[r2SCAN meta-GGA] SrAg2Si2 [I4/mmm]: λ at the reflectance dip = 610 nm, reflectivity at the dip wavelength = 32 %
[r2SCAN+rVV10] P4/nmm BaHBr (001) deposited on P42/mnm TiO2 (100): work of separation per unit area = 0.572 J/m^2, shortest interatomic distance across the interface = 2.80 Å, interface dipole = -0.195 eV
[r2SCAN+rVV10] monoclinic Sc2Te4V [Cm, No. 8]: one-dimensional rms displacement of Sc atoms at 298 K = 0.096 Å, one-dimensional rms displacement of V atoms at 298 K = 0.098 Å, one-dimensional rms displacement of Te atoms at 298 K = 0.093 Å
[r2SCAN+DMFT at 600 K with U = 5 eV] monoclinic Li2RuO3 (lithium ruthenate) [C2/m, No. 12], u: 5.0, double counting: following, bands: r2scan, kelvin: 600: share of the density of states projected onto magnetic ions at the poorer gap edge in dynamical mean-field theory (0 if there is no gap or a wide band sets it) = 0.00 %
[r2SCAN with HSE06 band edges] cubic ordered Ga0.25Al0.75N [P-43m, No. 215], nitrogen interstitial (N_i) (remark: further charges may be stable): charge-state transition level (3+/2+) under the CBM = 4.57 eV, charge-state transition level (2+/+) referenced to the VBM = 0.69 eV, charge-state transition level (2+/+) under the CBM = 3.94 eV, charge-state transition level (+/0) referenced to the VBM = 2.33 eV, charge-state transition level (+/0) under the CBM = 2.30 eV
[r2SCAN with HSE06 band edges] WO3 [P21/c], interstitial W: number of unpaired electrons in the +6 charge state = 0.00, number of unpaired electrons in the +5 charge state = 1
[r2SCAN meta-GGA] tetragonal Ru3ScTa2 [P4/mmm, No. 123]: λ at the reflectance dip = 700 nm, reflectivity at the dip wavelength = 49 %
[r2SCAN meta-GGA] tetragonal Ir2La5Sn [I4/mcm, No. 140]: mean Bader charge on lanthanum atoms = 1.19 e, mean Bader charge on iridium atoms = -2.02 e, mean Bader charge on tin atoms = -1.92 e
[HSE06 hybrid DFT] wurtzite aluminum arsenide, nitrogen on the arsenic site (N_As): charge-state transition level (0/−) referenced to the VBM = 2.35 eV, charge-state transition level (0/−) under the CBM = 0.04 eV
[r2SCAN+rVV10] non-crystalline Ta2O5-HfO2-Al2O3 (molar ratio 44.2:45:10.9) (remark: a learned potential made the glass): density ρ = 7.664 g/cm3, E = 108.911 GPa, average number of nearest neighbors per cation = 5.715, mean nearest-neighbour bond distance = 1.994 Å, formation energy E_f = -3.226 eV per atom
[r2SCAN+U] orthorhombic FeLa2O7Sb [Imma, No. 74]: stiffness coefficient c11 = 284 GPa, stiffness coefficient c12 = 111 GPa, stiffness coefficient c13 = 127 GPa, stiffness coefficient c22 = 287 GPa, stiffness coefficient c23 = 113 GPa, stiffness coefficient c33 = 266 GPa
[r2SCAN meta-GGA] monoclinic As2MnMo [P21/m, No. 11]: density ρ = 7.52 g/cm3, decomposition energy (negative if stable) = 11 meV per atom, cohesive energy = 4.02 eV per atom, DOS(E_F) = 0.20 per eV per atom
[HSE06 hybrid DFT] Cs3HSe2O8 [C2/m]: calculated smallest direct gap = 6.08 eV, calculated E_g (with SOC) = 6.07 eV
[r2SCAN meta-GGA] orthorhombic Sm3Zn11 [Immm, No. 71]: samarium 5d density of states at the Fermi energy per eV per samarium atom = 1.08, zinc 3d density of states at the Fermi energy per eV per zinc atom = 0.010
[HSE06 hybrid DFT] amorphous HfAl2O5, Cu on Hf's site, mean over sites (remark: this method failed its lab check; a learned potential made the glass): charge-state transition level (0/−) referenced to the VBM = 1.05 eV, charge-state transition level (0/−) under the CBM = 4.68 eV, charge-state transition level (−/2−) referenced to the VBM = 1.89 eV, charge-state transition level (−/2−) under the CBM = 3.84 eV, charge-state transition level (2−/3−) referenced to the VBM = 4.30 eV, charge-state transition level (2−/3−) under the CBM = 1.43 eV
[r2SCAN+U] trigonal Cl6InPbPu [P-31c, No. 163]: calculated E_gap = 2.0 eV
[HSE06 hybrid DFT] cubic NbN (niobium nitride) [Fm-3m, No. 225], N 1s photoelectron line: binding energy with respect to E_F = 397.43 eV
[r2SCAN meta-GGA] orthorhombic EuK4O9Si3 [Ama2, No. 40], Eu-151 Mossbauer data: Eu isomer shift relative to EuF3 = -13.6 mm/s, Mössbauer quadrupole coupling of europium = -12.96 mm/s, europium electric field gradient (V_zz) = -10.3 ×10²¹ V/m², Eu quadrupolar asymmetry parameter η_Q = 0.29
[r2SCAN meta-GGA] wurtzite copper(I) iodide [P63mc, No. 186]: refractive index n_⊥ for polarisation normal to c = 2.373, refractive index n_c (E ∥ c) = 2.403; vs lab value: CuI (marshite, F-43m): refractive index = 2.346 (at 589 nm, natural crystal), refractive index = 2.345 (at 589 nm)
[r2SCAN meta-GGA] cubic Ca2PdPt [Fm-3m, No. 225]: Fermi-level DOS including spin-orbit effects = 0.21 per eV per atom
[r2SCAN+rVV10] monoclinic PScSe4 [C2/m, No. 12], 600 K: 50% thermal conductivity accumulation frequency at 100 nm grain size = 41 cm^-1, 90% thermal conductivity accumulation frequency at 100 nm grain size = 134 cm^-1
[r2SCAN meta-GGA] monoclinic O9Ru3Sr [P21/m, No. 11], 300 K: κ_ph ∥ a = 5.5 W/m-K, κ_L,b = 9.4 W/m-K, κ_L,c = 5.5 W/m-K
[r2SCAN+rVV10] tetragonal As8In9KTe2 [I-4m2, No. 119]: enthalpy of formation = -0.5 eV per atom
[PBEsol + spin-orbit coupling] hexagonal Hf6RhSb2 [P-62m, No. 189]: T_c (μ* = 0.10) = 0.30 K, T_c (μ* = 0.16) = 0.00 K